First-principles data

Pnnm CuSe2(101)/I41/amd HfSiO4(100)
functional: r2SCAN+rVV10
minimum interfacial distance: 2.16 angstrom
interface dipole: -0.18 eV

Cmmm Nb5B6(010)/P63/mmc InGaO3(10-10)
functional: r2SCAN+rVV10
minimum interfacial distance: 2.25 angstrom
interface dipole: -0.0914 eV

P63/mmc Pt2Si3(0001)/P-3m1 CaMg2As2(0001), fit 2
functional: r2SCAN+rVV10
minimum interfacial distance: 2.46 angstrom
interface dipole: 1.35 eV

P63/mmc Mg(0001)/6H SiC(0001)B
functional: r2SCAN+rVV10
minimum interfacial distance: 2.39 angstrom
interface dipole: -1.40 eV